Calculated properties

Compound & Space group & Case & experiment & Theory & Remark & Result \\
\hline
strontium palladium gallium oxide Sr$_{3}$PdGa$_{10}$O$_{20}$ & C2/m & - & - & r²SCAN & - & elastic stiffness constant C$_{46}$ 1.7 GPa \\
CaMgC$_{2}$O$_{6}$(10$\bar{1}$4)/SnO$_{2}$(100) & - & - & - & r2SCAN+rVV10 & - & ideal work of separation 1.06 J/m²; minimum atom–atom distance between film and substrate 2.03 Å; interface dipole Δ -1.19 eV \\
intermetallic Sc$_{2}$FeGa & P4/mmm & - & - & r²SCAN & - & orbital-resolved DOS at E$_{F}$ for Sc 3d (eV⁻¹ per Sc atom) 0.51; orbital-resolved DOS at E$_{F}$ for Fe 3d (eV⁻¹ per Fe atom) 1.37; orbital-resolved DOS at E$_{F}$ for Ga 4s (eV⁻¹ per Ga atom) 0.023; orbital-resolved DOS at E$_{F}$ for Ga 4p (eV⁻¹ per Ga atom) 0.27 \\
Al(100)/HgI$_{2}$(001), coincidence cell 2 & - & - & - & r2SCAN+rVV10 & - & minimum atom–atom distance between film and substrate 3.28 Å; interface dipole Δ -0.368 eV \\
ScBaS$_{2}$F & P4/mmm & 300 K & - & r²SCAN & - & κ$_{lat}$ (a axis) 4.3 W/mK; lattice thermal conductivity along [010] 4.3 W/mK; κ$_{L}$,c 5.3 W/mK \\
C$_{24}$H$_{14}$O$_{4}$ & P$\bar{1}$ & - & - & r2SCAN+rVV10 & - & elastic stiffness constant C$_{11}$ 16.6 GPa; elastic stiffness constant C$_{12}$ 14.5 GPa; elastic stiffness constant C$_{13}$ 5.6 GPa; elastic stiffness constant C$_{22}$ 28.0 GPa; elastic stiffness constant C$_{23}$ 5.6 GPa; elastic stiffness constant C$_{33}$ 42.6 GPa \\
ThCr2Si2-type Pd$_{2}$BaAs$_{2}$ & - & (105) surface & - & r²SCAN & - & surface energy γ 0.62 J/m² \\
YNbB4 & Pmmm & - & - & r²SCAN & - & 300 K resistivity of 8-nm-wide square nanowires from r2SCAN, corrected for spin-orbit interaction where applicable 36.5 μΩ·cm; Drude transport lifetime τ$_{tr}$ at room temperature 23.7 fs; electrical resistivity due to phonon scattering at 77 K in the Ziman approximation, using r2SCAN with any correction for spin-orbit interaction 1.46 μΩ·cm; Drude plasma frequency calculated with r2SCAN 3.75 eV; relative increase in electron-phonon resistivity with temperature at room temperature in r²SCAN (spin-orbit correction included, if any) 0.439 % per K; resistivity anisotropy ρ$_{max}$/ρ$_{min}$ (r2SCAN, with any spin-orbit correction) 1.17 \\
titanium vanadium oxide TiVO$_{4}$ & I$\bar{4}$m2 & - & - & CHGNet 0.3.0 (machine-learned potential) & - & volume 11.7 Å^3/atom \\
C15 Cr$_{2}$Nb & Fd$\bar{3}$m & -2.4% uniaxial strain parallel to [110] & - & HSE & without LO-TO splitting & highest Γ-point phonon frequency 420 cm^-1 \\
barium zirconium borate & R$\bar{3}$ & - & - & r²SCAN & - & in-plane electron effective mass m*$_{ab}$ 1.2 m0; electron effective mass along the c axis 3.7 m0 \\
intermetallic BaLaMg$_{2}$Sn$_{2}$ & P$\bar{3}$m1 & - & - & r²SCAN & - & N(E$_{F}$) 0.51 per eV per atom \\
zirconium gallium germanide ZrGaGe & Cmcm & - & - & r²SCAN & - & ρ × λ (worst axis) 20.5 ×10⁻¹⁶ Ω m² \\
Li2B2S7 & C2/c & - & - & r2SCAN shifted to the HSE06 gap & - & n(0) 2.19; high-frequency dielectric constant 4.78; RI at 589 nm 2.27; optical birefringence (λ → ∞) 0.274; refractive-index anisotropy at 589 nm 0.318; Abbe value 18 \\
copper zirconium sulfide CuZr$_{4}$S$_{8}$ & F$\bar{4}$3m & - & - & r²SCAN & - & ε″ (interband, 0.5 eV) 1.4; ε″ (interband, 0.75 eV) 0.60; ε″ (interband, 1 eV) 0.97; ε″ (interband, 1.25 eV) 1.7; ε″ (interband, 1.5 eV) 1.4; ε″ (interband, 2 eV) 8.8 \\
dysprosium hexacyanocobaltate & P6$_{3}$/mmc & - & - & r²SCAN & - & shear elastic modulus 16.0 GPa; Young's modulus of elasticity 43.8 GPa; negative ratio of transverse to axial strain 0.37; density 2.03 g/cc; bulk modulus 55.5 GPa; universal anisotropy index (5G_V/G$_{R}$ + K$_{V}$/K$_{R}$ − 6) 4.9 \\
Al$_{3}$Cu$_{2}$FeZrHf$_{2}$ & Amm2 & - & - & r²SCAN & - & copper 3d occupation number per atom 9.6; centre of gravity of the occupied Cu 3d states with respect to the Fermi energy -3.65 eV; aluminum 3p occupation number per atom 2.5; centre of gravity of the occupied Al 3p states with respect to the Fermi energy -3.03 eV \\
PdS2 on PtTe2 & - & - & - & r2SCAN+rVV10 & - & binding energy between the layers 16.0 meV Å⁻²; interlayer spacing 3.37 Å; interface dipole Δ -0.00171 eV \\
gold iridium fluoride AuIrF$_{6}$ & P$\bar{1}$ & - & - & r2SCAN+rVV10 & - & magnitude of m$_{s}$(Au) with SOC 0.47 μ_B \\
intermetallic TaCr$_{2}$Mn & F$\bar{4}$3m & (111) biaxial strain, ε = -1.2% & - & PET-OMat-S (machine-learned potential) & - & wavenumber of the lowest-lying optical phonon at the Brillouin zone centre (negative if imaginary) 226.0 cm^-1 \\
manganese gallium sulfide Mn$_{2}$GaS$_{4}$ & Fd$\bar{3}$m & - & - & r²SCAN & - & ε″ (interband, 3 eV) 4.3; ε″ (interband, 5 eV) 7.4 \\
monoclinic Cu$_{2}$SiS$_{3}$ & - & - & - & r²SCAN & - & position of the strongest Raman peak 351 cm^-1; Raman peak area percent (strongest line) 23; Raman efficiency (strongest line) 2900 ×10⁻⁹ per cm per sr; total Raman efficiency S$_{tot}$ 13000 ×10⁻⁹ per cm per sr; average electronic dielectric constant 7.89 \\
intermetallic TaAuPtNi & I$\bar{4}$m2 & - & - & GGA-PBEsol & - & C13 200.4 GPa; C33 357.6 GPa; C44 114.2 GPa; Drude plasma energy ħω_p averaged over directions 3.406 eV; in-plane Drude plasma frequency 3.816 eV; ω$_{p}$ ∥ c 2.383 eV \\
Ba2Ag3GaGe4 & P-4m2 & - & - & r²SCAN & - & Ag–Ge nearest-neighbor distance 2.67 Å; Ga–Ge nearest-neighbor distance 2.70 Å; Ba–Ge nearest-neighbor distance 3.48 Å \\
Ir3Zn7 & C2/m & - & - & r²SCAN & - & Ir–Zn nearest-neighbor distance 2.55 Å; Zn–Zn nearest-neighbor distance 2.60 Å \\
intermetallic Fe$_{3}$Rh & P4/mmm & (100) surface & - & r²SCAN & - & surface energy γ 2.39 J/m² \\
phase Pi (Al$_{3}$Si$_{2}$O$_{10}$H$_{3}$) & - & - & - & HSE & - & calculated E$_{g}$ (direct) 7.81 eV; calculated band gap including spin-orbit coupling 7.67 eV \\
Fm-3m PbS(100) on Pnma Sb2Se3(100) & - & - & - & r2SCAN+rVV10 with HSE06 band edges & - & valence band offset (PbS relative to Sb$_{2}$Se$_{3}$) 1.04 eV \\
C$_{3}$BrN & P2$_{1}$/m & at p = 8 GPa & - & DD-r2SCANH & - & calculated band gap E$_{g}$ 4.27 eV \\
ordered CdS$_{0.5}$Te$_{0.5}$ & Pmn2$_{1}$ & (100) surface, thickness t = 13.1 Å & - & HSEsol & - & E$_{vac}$ − E$_{VBM}$ 6.13 eV \\
antimony oxysulfide & P$\bar{1}$ & - & density 4.68 g/cm³ (kermesite) & HSE06+D3 & - & calculated E$_{g}$ (direct) 1.79 eV; density 5.20 g/cc; ΔE vs. competing phases -3 meV atom⁻¹ \\
yttrium aluminum silicide Y$_{4}$AlSi$_{3}$ & Pmm2 & - & - & r²SCAN & - & electric field gradient (EFG) V$_{zz}$ at aluminum nuclei 1.30 ×10²¹ V/m²; quadrupole asymmetry parameter for aluminum 0.80; abs(C$_{Q}$) for Al 4.60 MHz; highest pure quadrupole resonance frequency of aluminum 1.26 MHz \\